formula & symmetry & functional & result \\
\hline
Na6GaAlF12 & R-3m & DFT (PBEsol) & unit cell volume (hexagonal axes) 773.9 Å³; number of atoms in the cell 60 \\
Hf2ZrSiC4 & P3m1 & DFT (PBEsol) & volume of the unit cell 114.9 Å³; number of formula units Z 1 \\
Ge₃Si₃N₈ & Pm & PET-OMat-S (machine-learned potential) & cell volume V 162.7 Å³; number of formula units Z 1 \\
Mg2Cd4ZnHgTe8 & Imm2 & CHGNet 0.3.0 (machine-learned potential) & volume of the unit cell 1119 Å³; number of atoms in the cell 32 \\